Ta2VN5 (P21/c)
functional: r²SCAN
density: 8.23 g/cm³
energy above competing phases: 102 meV/atom
cohesive energy: 6.65 eV/atom

Tm13In2 (P-1)
functional: r2SCAN+rVV10
density: 9.41 g/cm³
states at Fermi level: 0.89 per eV per atom

LaNiZn4 (P-6m2)
functional: r²SCAN
density: 7.499 g/cm³
mean distance to the nearest neighbour: 2.660 Å
lattice constant a: 5.289 Å
lattice constant c: 4.197 Å
mean distance from the La site to its 18 nearest neighbours: 3.269 Å

MgTiN2 (P63/mmc)
functional: r2SCAN+rVV10
density: 4.27 g/cm³
cohesive energy: 5.51 eV/atom

NiCu16ZnGe6 (Pm, #6)
functional: HSE
density: 8.55 g/cm³
energy above competing phases: 23 meV/atom

Li2AgSiO4 (Pc, #7)
functional: r²SCAN
density: 4.02 g/cm³
energy above competing phases: 103 meV/atom
cohesive energy: 4.74 eV/atom

RbB6 (Pm-3m)
functional: r²SCAN
density: 3.21 g/cm³
states at Fermi level: 0.18 per eV per atom

rhombohedral perovskite LaCuO3
functional: r²SCAN
density: 7.24 g/cm³
cohesive energy: 5.54 eV/atom

amorphous As29Ge28Se43
functional: r2SCAN+rVV10
remark: a learned potential made the glass
density: 4.552 g/cm³
Young's modulus: 23.788 GPa
mean coordination: 2.840
mean bond length: 2.434 Å
formation energy: -0.084 eV/atom

Al3GaS4Se2 (Cm, #8)
functional: HSE
density: 2.922 g/cm³
mean distance to the nearest neighbour: 2.293 Å
lattice constant a: 12.53 Å
lattice constant b: 6.870 Å
lattice constant c: 6.891 Å
β of the conventional cell: 123.1 °

MnIn31Te16S32 (Cm, #8)
functional: r2SCAN+rVV10
density: 4.50 g/cm³
energy above competing phases: 53 meV/atom
cohesive energy: 3.41 eV/atom

Mg3VN2Se2 (P21/m)
functional: r2SCAN+rVV10
density: 4.17 g/cm³
energy above competing phases: 70 meV/atom
cohesive energy: 4.47 eV/atom

La5Lu3O12 (Pm, #6)
functional: r²SCAN
density: 8.087 g/cm³
mean distance to the nearest neighbour: 2.321 Å
lattice constant a: 6.150 Å
lattice constant b: 3.459 Å
lattice constant c: 13.63 Å
β of the conventional cell: 91.48 °

La3Hf4N3 (R3, #146)
functional: r²SCAN
density: 9.94 g/cm³
energy above competing phases: 303 meV/atom
cohesive energy: 6.05 eV/atom
states at Fermi level: 0.49 per eV per atom

As38S62 glass
functional: r2SCAN+rVV10
remark: a learned potential made the glass
density: 3.038 g/cm³
Young's modulus: 14.046 GPa
mean coordination: 2.383
mean bond length: 2.274 Å
formation energy: -0.063 eV/atom

Cu2AuGe (P6_3/mmc, #194)
functional: r²SCAN
density: 10.91 g/cm³
energy above competing phases: 187 meV/atom
cohesive energy: 3.62 eV/atom
states at Fermi level: 0.23 per eV per atom

CuMg2InSe4 (I-42m, #121)
functional: r2SCAN+rVV10
density: 4.49 g/cm³
energy above competing phases: 31 meV/atom
cohesive energy: 3.63 eV/atom

In2PN (P-4m2, #115)
functional: r²SCAN
density: 5.631 g/cm³
mean distance to the nearest neighbour: 2.304 Å
mean distance from P to its 4 nearest neighbours: 2.495 Å
mean distance from N to its 4 nearest neighbours: 2.240 Å

Al2SnTe (I-42d, #122)
functional: r²SCAN
density: 4.116 g/cm³
mean distance to the nearest neighbour: 2.671 Å
lattice constant a: 6.219 Å
lattice constant c: 12.53 Å
mean distance from Sn to its 4 nearest neighbours: 2.641 Å

Bi3O3S (P-31m, #162)
functional: r²SCAN
density: 8.63 g/cm³
energy above competing phases: 172 meV/atom
cohesive energy: 3.50 eV/atom
states at Fermi level: 0.16 per eV per atom

ScSbS3 (P2_1/m, #11)
functional: r²SCAN
density: 3.61 g/cm³
energy above competing phases: 46 meV/atom
cohesive energy: 4.29 eV/atom

Ag2InAlSe4 (I-4, #82)
functional: r²SCAN
density: 5.31 g/cm³
energy above competing phases: 1 meV/atom
cohesive energy: 3.37 eV/atom

Al3Se4 (R-3m)
functional: r2SCAN+rVV10
density: 4.46 g/cm³
energy above competing phases: 122 meV/atom
cohesive energy: 3.98 eV/atom
states at Fermi level: 0.16 per eV per atom

Ag4ZnS3 (Pm)
functional: r2SCAN+rVV10
density: 6.24 g/cm³
energy above competing phases: 35 meV/atom
cohesive energy: 3.24 eV/atom

Cl (elemental chlorine) (Cmce, #64)
functional: rev-vdW-DF2
density: 2.28 g/cm³
energy above competing phases: -205 meV/atom
experimental value: density 2030 kg/m³ (orthorhombic)

Sr2Pt3CuSb4 (P-4m2, #115)
functional: r²SCAN
density: 9.38 g/cm³

K2AlH5 (P4/mmm, #123)
functional: r²SCAN
density: 1.49 g/cm³
energy above competing phases: -18 meV/atom
cohesive energy: 2.44 eV/atom

CsRbPdH4 (P-4n2, #118)
functional: r²SCAN
density: 3.402 g/cm³
mean distance to the nearest neighbour: 2.056 Å
lattice constant a: 6.055 Å
lattice constant c: 8.756 Å
mean distance from Cs to its 8 nearest neighbours: 3.088 Å
mean distance from Rb to its 8 nearest neighbours: 3.088 Å

Ba8NiNb7O28 (Cm)
functional: r²SCAN
density: 4.21 g/cm³
energy above competing phases: 157 meV/atom
cohesive energy: 6.16 eV/atom

amorphous Hf50La39Zr11 oxynitride with 13% N
functional: r2SCAN+rVV10
remark: a learned potential made the glass
density: 7.77 g/cm³

Mg8NiIn5 (I-4, #82)
functional: r²SCAN
density: 4.36 g/cm³

CoH (cobalt monohydride) (P6_3/mmc, #194)
functional: r²SCAN
density: 7.96 g/cm³
energy above competing phases: 119 meV/atom
cohesive energy: 3.42 eV/atom
states at Fermi level: 0.59 per eV per atom